DFT results

Crystal	Space group	Case	Method	Result
AlGeO6SiTl	I41/a	temperature: 300	Boltzmann equation in r2SCAN	mean κ_lat at T = 300 K obtained by solving the phonon Boltzmann equation with r2SCAN force constants 0.99 W m-1 K-1; lattice thermal conductivity along the least conductive direction at 300 K (BTE, r2SCAN) 0.96 W m-1 K-1; lattice thermal conductivity anisotropy ratio κ_max/κ_min at 300 K (BTE, r2SCAN) 1.08; mean phonon Γ/ω (r2SCAN, 300 K) 6.1 %; relative coherence contribution to the lattice thermal conductivity at 300 K (r2SCAN) 70 %
CaNb3O8	Cm	neutral vacant Nb site (Vac_Nb) (site 2 of 3), 36 atoms per supercell	PBEsol+DMFT	largest paramagnetic-state d-shell local moment at long times 0.059 Bohr magnetons; maximum short-time (τ = 0) d-shell moment 1.386 Bohr magnetons
Cd3Te8Zn5	Cm	Cl substituting for Te (Cl_Te) (site 6 of 8), site fraction 1/24	r2SCAN	length of lattice vector a 7.666 Å; unit cell dimension b 4.425 Å; cell parameter along the c axis 29.26 Å; average bond length at the dopant site (4 nearest neighbors) 2.735 Å; volume change per atom -0.288 %
Cu5Ni6Sn	Cmmm	-	r2SCAN	minimum Ni–Cu interatomic distance 2.44 Å; minimum Ni–Sn interatomic distance 2.56 Å